DFT (r2SCAN) gives ordered Cs0.5Li0.5Si (#122) a heat of formation of -0.14 eV/atom.
hybrid DFT (HSE06) predicts that Sr2NI (#166) has a calculated Eg of 2.77 eV.
HSE06, on the structure from r²SCAN+U predicts that Be2V3F13 (R-3m) has an ε∞ (HSE06) of 1.71.
DFT (r2SCAN) predicts that cubic perovskite RbBeF3 has a centre of gravity of the occupied Rb p-orbital PDOS of -5.64 eV and a p-band separation ΔE = E_bottom(F p) − E_top(Rb p) of -1.26 eV.